PET-OMat-S (machine-learned potential) predicts that tetragonal Al₂Cu₂NiIrW₂ [P-4m2] (remark: doubtful: it relaxed to a cell whose proportions differ from the given one's by over 8%) has an atomic volume of 13.8 Å^3/atom.
r2SCAN gives tetragonal ordered Hf₀.₅Zr₀.₅Ga [I4₁md] an average Bader charge of Hf of 1.33 e, an average Bader charge of Zr of 1.37 e and an average Bader charge of Ga of -1.35 e.
r2SCAN gives tetragonal ordered CaGa₃.₅Al₀.₅ [P-4m2] an atomic volume of 19.8 Å^3/atom.
HSE06 gives orthorhombic Pt₂PdSrO₆ [Cmmm] (+4.5% (100) biaxial strain) a ΔE vs. the undeformed cell of 50.95 meV/atom and an average in-plane stress (tensile positive) of 14.22 GPa.
rev-vdW-DF2 predicts that rhombohedral Cu₃Ni₂ [R-3m] (remark: doubtful: it includes the strain energy of another functional's geometry) has a formation energy of 0.01 eV/atom.
r2SCAN predicts that orthorhombic Ag₂Sr [Imma] has an avg. on-site spring constant k of Sr of 52 N/m and an avg. on-site spring constant k of Ag of 54 N/m.
r2SCAN predicts that orthorhombic Zn₂MgLa₂ [Cmmm] has an elastic stiffness constant C11 of 70.9 GPa, an elastic stiffness constant C12 of 40.4 GPa, an elastic stiffness constant C13 of 35.1 GPa, an elastic stiffness constant C22 of 54.0 GPa, an elastic stiffness constant C23 of 31.7 GPa and an elastic stiffness constant C33 of 35.6 GPa.
r2SCAN gives tetragonal Pt₄Ca₅Li₄ [I4/m] a theoretical fundamental gap including spin–orbit effects of 0.00 eV.